First-principles data

r²SCAN run on AgAsF₇ (Pnma, #62) finished: unit cell volume (Z = 4) = 527.0 Å³, volume per atom = 14.64 Å³
GGA-PBEsol run on AlInSrTe₄ (P4/nbm, #125) finished: unit cell volume = 473.0 Å³, number of atoms in the cell = 14, volume per atom = 33.79 Å³
GGA-PBEsol run on Cu3Au-type HfIr₃ finished: unit cell volume = 60.28 Å³, number of formula units Z = 1
r2SCAN+rVV10 run on lithium boronitride (C2/c, #15) finished: unit cell volume (24 atoms) = 219.6 Å³
r2SCAN+rVV10 run on Cu2InBSe4 (I-42m) finished: cell volume V (16 atoms) = 322.4 Å³
r²SCAN run on CsF₃Pd (P6₃/mmc, #194) finished: unit cell volume (Z = 6) = 523.5 Å³, volume per atom = 17.45 Å³
LAK run on ScInN2 (P4/mmm) finished: cell volume V = 49.52 Å³, number of atoms in the cell = 4, volume per atom = 12.38 Å³
PBE+U run on CaFe₂O₆Si (Cc, #9) finished: unit cell volume (Z = 4) = 478.4 Å³
r²SCAN run on LuHg2F7 (Fd-3m) finished: unit cell volume (Z = 8) = 1093 Å³, volume per atom = 13.66 Å³
r2SCAN+rVV10 run on FeLiSe₂ (R3m, #160) finished: volume of the unit cell (hexagonal axes) = 264.0 Å³, number of atoms in the cell = 12
MACE-MPA-0 (machine-learned potential) run on Ag₂F₁₄Hf₂Zn (C2/m, #12) finished: unit cell volume = 570.5 Å³, number of formula units Z = 2, volume per atom = 15.01 Å³
r2SCAN+rVV10 run on Br₂PdRb₄ (I4̄2d, #122) finished: conventional cell volume = 1037 Å³, number of atoms in the cell = 28
rVV10 run on AlSiTe₃ (C2/m, #12) finished: unit cell volume (20 atoms) = 601.6 Å³
r²SCAN run on NiIrGa2 (P4/mmm) finished: unit cell volume (4 atoms) = 51.68 Å³
PBEsol+D3 run on Al₃As₂Sb (P3m1, #156) finished: unit cell volume (Z = 1) = 149.9 Å³, volume per atom = 24.98 Å³
GGA-PBEsol run on S₂Zr₃ (Fmmm, #69) finished: unit cell volume = 372.9 Å³, number of formula units Z = 4
PET-OMAD-S (machine-learned potential) run on Ga₂HfNb₂ (P4/mbm, #127) finished: unit-cell volume (10 atoms) = 170.9 Å³
PET-OMat-S (machine-learned potential) run on Br₃NbRb (P6₃/mmc, #194) finished: cell volume = 319.4 Å³, number of atoms in the cell = 10
r2SCAN+U run on BeLiO₄V (I2₁2₁2₁, #24) finished: volume of the unit cell = 275.5 Å³, number of formula units Z = 4, volume per atom = 9.840 Å³
r2SCAN+rVV10 run on I₄InK₃ (Cmmm, #65) finished: cell volume = 682.7 Å³, number of atoms in the cell = 16
r2SCAN+rVV10 run on As₂S₁₅Zn₁₂ (Cm, #8) finished: cell volume (Z = 2) = 1184 Å³, volume per atom = 20.41 Å³
r2SCAN+rVV10 run on AlPS₂Se₂ (P222, #16) finished: unit cell volume (Z = 2) = 324.6 Å³, volume per atom = 27.05 Å³
EAM (force field) run on Ag₅Mg₂ (C2/m, #12) finished: volume of the unit cell (Z = 2) = 256.8 Å³, volume per atom = 18.34 Å³
r²SCAN run on Co₄Ge₂Nb₃Si₂ (Immm, #71) finished: conventional cell volume = 292.4 Å³, number of formula units Z = 2, volume per atom = 13.29 Å³